Calculated properties

SCAN gives GaAl2As3 in C2221 (at the lattice parameters of GaAl2P3) a calculated bandgap of 1.52 eV.

r2SCAN+U shifted to the HSE06 gap predicts that RaY2NiO5 in Immm has a static refractive index n(0) of 2.03, an ε_inf of 4.11, a RI at 589 nm of 2.07, a double refraction at long wavelengths of 0.037, an optical birefringence at 589 nm of 0.041 and an Abbe value of 37.

r2SCAN+rVV10 shifted to the HSE06 gap predicts that RbSrBeCl5 in C2/c has a static refractive index n(0) of 1.60, an ε_inf of 2.57, a RI at 589 nm of 1.62, a double refraction at long wavelengths of 0.018, an optical birefringence at 589 nm of 0.019 and an Abbe value of 51.

r2SCAN with HSE06 band edges predicts that a Si-site vacancy in K2NiF4-type C2S (in the growth environment that most promotes this defect) has a charge-state +2 formation energy (EF at the VB maximum) of 4.27 eV, a charge-state 0 formation energy (EF at the VB maximum) of 5.42 eV, a charge-state -1 formation energy (EF at the VB maximum) of 6.74 eV, a charge-state -2 formation energy (EF at the VB maximum) of 8.72 eV, a charge-state -3 formation energy (EF at the VB maximum) of 9.31 eV and a charge-state -4 formation energy (EF at the VB maximum) of 11.89 eV.

DFT (r2SCAN) gives KNaThF6 in P-3 a main component Vzz of the EFG tensor at K of -0.22 ×10²¹ V/m², an EFG asymmetry parameter η at the K site of 0.00, a magnitude of the K quadrupole coupling constant of 0.314 MHz, a maximum potassium nuclear quadrupole resonance (NQR) frequency of 0.157 MHz, a main component Vzz of the EFG tensor at Na of 1.59 ×10²¹ V/m² and an EFG asymmetry parameter η at the Na site of 0.00.

DFT (r2SCAN) gives SrIn2 in P63/mmc an In 5s orbital occupancy per atom of 1.2, a normalized first moment of the occupied In 5s projected density of states about EF of -6.03 eV, an In 5p orbital occupancy per atom of 2.5 and a normalized first moment of the occupied In 5p projected density of states about EF of -2.45 eV.

AFQMC on the volume (with the RPA's size correction) gives Si2BP in P2221 a volume from auxiliary-field quantum Monte Carlo of 15.50 Å³ per atom, a relative change in cell volume on going from DFT to auxiliary-field QMC of 0.3 % and a bulk modulus K calculated with AFQMC of 128.6 GPa.

DFT (r2SCAN) predicts that Pd2Au3Ga2 in C2/m has a reflectivity at 450 nm of 48 %, a reflectivity at 550 nm of 52 %, a reflectivity at 633 nm of 62 % and a reflectivity at 650 nm of 66 %.

r2SCAN+rVV10 gives Rb4AgI5 in I4 an E_hull of 59 meV atom⁻¹, an atomisation energy per atom of 2.75 eV/atom, a crystal density of 4.08 g/cc and a formation enthalpy with spin-orbit coupling of -1.361 eV/atom.

r2SCAN+U gives SrCoO3 in P63/mmc an E_hull of 18 meV atom⁻¹ and a crystal density of 5.43 g/cc. Measurements on SrCoO3 (perovskite, Pm-3m) find a density of 5.605 g/cm³ (from unit-cell volume).

r2SCAN+rVV10 gives Re2Sb4O13 in P-1 a Re–O nearest-neighbor distance of 1.71 Å and a Sb–O nearest-neighbor distance of 1.95 Å.

DFT (r2SCAN) predicts that Ba2PdIrO6 in C2/m has a mh* along b of 5.3 mₑ, a m*h (24° off [10−1]) of 5.8 mₑ and a m*h (10° off [101]) of 15 mₑ.

MACE-MPA-0 (machine-learned potential) gives the (110) surface of Ti2TaNbC4 in P4mm (8.8 Å film) a surface energy of 1.97 J/m².

DFT (r2SCAN) gives La3IrAu2 in C2/m a L* (CIELAB colour) of 84, a colour parameter a* of 5, a CIELAB b* of 40 and a C* value in CIELAB color space of 40.

DFT (r2SCAN) predicts that interstitial Al in amorphous Al3O3N (mean over sites) (remark: the same calculation in HSE06 failed its lab check in oxides; a learned potential made the glass) has a (3+/2+) thermodynamic transition level above the valence band edge of 2.40 eV, a (2+/+) thermodynamic transition level above the valence band edge of 2.29 eV and a (3+/+) thermodynamic transition level above the valence band edge of 2.34 eV.

DFT-LDA predicts that MgLa2Y in P4mm (-1.6% (001) biaxial strain) has an average volume per atom of 29.1 Å³ per atom.